First-principles data

Formula	Space group	Theory	Remark	Formation energy [eV/atom]
AuBiTe	C2/c, monoclinic	r2SCAN+SOC	doubtful: it includes the strain energy of another functional's geometry	-0.10
Au2SnSb	P4/mmm	r²SCAN	-	-0.06
Mg3Zn9Al2	Immm, orthorhombic	r²SCAN	-	-0.04
Ba2Pd4Sn3Sb	P-4m2	r²SCAN	-	-0.77
La7O6(O2)5	C2/m, monoclinic	r²SCAN	-	-2.81
Sc6AsP2Se3	C2/m, monoclinic	r²SCAN	-	-1.82
ZnPbSb2	I-42d, tetragonal	r²SCAN	-	-0.03
Rb3MnF7	P4/mbm	HSE06	-	-2.79
Ba3Cu3Ge20	Pm-3n, cubic	r²SCAN	-	-0.19
Na2SiGeH6	Pm	PBEsol	-	-0.07
Hf4O	Cmce	r²SCAN	-	-1.18
Ba6Ga2O8(O2)	I4/m, tetragonal	r²SCAN	-	-2.55